DFT results

Within r2SCAN, Ca4CeN4 (calcium cerium nitride) in #12 is found to have a phonon free energy Fph(50 K) of 49 meV per atom, a phonon free energy Fph(100 K) of 47 meV per atom, a phonon free energy Fph(200 K) of 36 meV per atom, a phonon free energy Fph(298 K) of 16 meV per atom, a phonon free energy Fph(600 K) of -85 meV per atom and a phonon free energy Fph(1000 K) of -277 meV per atom.
Within r²SCAN+rVV10, FrLiPo in P4/nmm is found to have a phonon free energy Fph(50 K) of 18 meV per atom, a phonon free energy Fph(100 K) of 8 meV per atom, a phonon free energy Fph(200 K) of -26 meV per atom, a phonon free energy Fph(298 K) of -71 meV per atom, a phonon free energy Fph(600 K) of -255 meV per atom and a phonon free energy Fph(1000 K) of -558 meV per atom.
B9 Mg1 N1 in #166 was studied in r2SCAN, where its phonon free energy Fph(50 K) equals 129 meV per atom, its phonon free energy Fph(100 K) equals 128 meV per atom, its phonon free energy Fph(200 K) equals 126 meV per atom, its phonon free energy Fph(298 K) equals 120 meV per atom, its phonon free energy Fph(600 K) equals 80 meV per atom and its phonon free energy Fph(1000 K) equals -20 meV per atom.
As2 Hf3 Ni4 Sb2 in #121 was studied in r2SCAN, where its phonon free energy Fph(50 K) equals 31 meV per atom, its phonon free energy Fph(100 K) equals 28 meV per atom, its phonon free energy Fph(200 K) equals 10 meV per atom, its phonon free energy Fph(298 K) equals -19 meV per atom, its phonon free energy Fph(600 K) equals -150 meV per atom and its phonon free energy Fph(1000 K) equals -384 meV per atom.